DFT results

r2SCAN+U+rVV10 gives Mn₃Na₂Br₆Cl₂ (R3̄m) a hull distance of 30 meV per atom and a ρ of 3.56 g/cc.
r2SCAN+U gives Fe₂Ca₃Ge₃O₁₂ garnet a hull distance of 0.0 meV per atom and a ρ of 4.54 g/cc.
r2SCAN gives CuAu2Ga2 (Cmc21) a V_zz(Cu) of -1.56 ×10²¹ V/m², a (V_xx − V_yy)/V_zz at the Cu site of 0.46, a Cu NQCC (absolute value) of 8.27 MHz and a highest nuclear quadrupole resonance frequency of copper of 4.28 MHz.
HSE06 predicts that PaMgBr₆ (C2/m) has a calculated smallest direct gap of 3.24 eV.